W2CrS4Se2 (P3m1) by N12-SX -> theoretical Eg^dir 1.173 eV
orthorhombic zinc germanium nitride by r²SCAN + SOC -> VB spin splitting 0.00 meV, CB spin splitting 0.00 meV
Cr3FeAl4 (P4/mmm) by DFT (PBEsol) (remark: not the ground state) -> electronic DOS in a window of about ±0.2 eV centered on the Fermi energy 0.794 states/eV per atom, degree of spin polarisation around EF -34.64 %, maximum local spin moment 2.431 μ_B
NaNbO2F2 (P21/c), (001) surface, ending in O over NaF, from the bulk band edges by r2SCAN meta-GGA -> surface ionization potential (IP) 8.16 eV
PtAu4 (I4/m), biaxial ε∥ = +0.75%, (100) plane by r2SCAN meta-GGA (remark: without LO-TO splitting) -> top zone-centre optical mode 136 cm-1
RbBaPTe4 (P21/m) by r²SCAN+rVV10 -> average Rb Bader charge 0.81 e, average Ba Bader charge 1.42 e, average P Bader charge -0.21 e, average Te Bader charge -0.50 e
zircon-type gadolinium vanadate by r²SCAN+U -> ΔEf -3.18 eV/atom
Ba2LaAl2As4 (C2/m) by r²SCAN+rVV10 -> Re εr at 633 nm wavelength 10, Im(ε) at 633 nm 4.6
ZnTa3B8 (P6/mmm) by DFT (PBEsol) -> wavenumber of the lowest-lying optical phonon at the Brillouin zone centre (negative if imaginary) -79.76 cm-1
Rh7Ga (Fm-3m) by GFN1-xTB (tight binding) -> volume 13.6 A^3/atom
Ga2TeS2 (I4_1md) by r²SCAN+rVV10 -> E(VB) − E(VB−1) 0.00 eV
MgVIr2 (P4/mmm) by r²SCAN + SOC -> magnetic polarization J (spin only) 0.12 T
wurtz-stannite Li2CdSnS4, hydrogen interstitial (H_{i}) by r²SCAN with HSE06 band edges -> unpaired electron number in the q = +1 state 0.00, unpaired electron number in the q = 0 state 1, unpaired electron number in the q = -1 state 0.00
B2 PdIn by vdW-DF-cx -> longitudinal wave velocity vl 4.09 km s⁻¹, transverse sound velocity 1.77 km s⁻¹, TD 226 K
ordered Hf0.5Zr0.5Ge (R-3m) by r2SCAN meta-GGA -> ΔEf -0.77 eV/atom
Cs4Mg3H10 (Cmce) by r2SCAN meta-GGA -> ΔEf -0.35 eV/atom